formula	symmetry	method	remark	magnetic moment per formula unit [μB]
Y2O2(O2)	C2/m, #12	HSE	-	0.00
rutile-type OsO2	-	SCAN	in its own antiferromagnetic order	0.00
FeSbAsS	P4/nmm, #129	r²SCAN	another spin order may be lower	2.52
NaBa4TlBi4	I222, #23	r²SCAN+rVV10	-	0.00
LiYRhSb	F-43m, #216	r²SCAN	-	0.00
tetragonal Fe2B	I4/mcm	HSE	-	5.35
VCl	Fm-3m, #225	HSEsol	not the ground state	3.94
Li2Cd2GePo5	C2	HSE	-	0.00
zeta-Mn2N	-	PW91	other calculations of this phase find no net moment	3.80
Li2ZnB2O5	P1	HSE	-	0.00
Na2AgCeCl8	P-1, #2	r²SCAN+rVV10	-	0.00
BiSbTe3	R3m, #160	r²SCAN+rVV10	-	0.00
Mg2Pd5	C2/c, #15	r²SCAN	-	0.00
VPtSe2Te2	P2/m, #10	PBE+D3(BJ)	another spin order may be lower	1.41
Fe2Mn	Immm, #71	r²SCAN	not the ground state	9.25
Ti3W2Si3	P63/mcm, #193	r²SCAN	-	0.00
Ag3FeCl6	R3, #146	r²SCAN+U+rVV10	-	0.00
ZrAl8C7	R-3m, #166	r²SCAN	-	0.00
Ga2GeS4	P-3m1, #164	r²SCAN+rVV10	-	0.00
Nb3Se2S4	P42/n, #86	GGA-PBEsol	-	0.00
Cr5NiRh6	Immm, #71	r²SCAN	-	0.00
Mn18VO20	P-42m, #111	r²SCAN+U	-	9.01
Ba2HgMoO6	Fm-3m, #225	HSE	-	0.00
BaSrCrO4	P21/m, #11	r²SCAN	other calculations of this phase find no net moment	2.00
OsCl4	Cmmm, #65	PBEsol+SOC	-	0.00
TlRh3O6	P-1	r²SCAN	the magnetic order is undecided	0.00
PuBr2Cl6	C2/c, #15	r²SCAN+rVV10	-	4.00
AgHg8Cd23Te32	P-42m	r²SCAN+rVV10	-	0.00
Cr3Re3C	Fd-3m	GGA-PBE	-	0.00
Zr2SiAsTe2	Pccm, #49	r²SCAN+rVV10	-	0.00
Ni2Ir	Cmcm	r²SCAN	-	1.97
Eu2Cu3Ga5	P-4m2, #115	PBE+U	-	0.00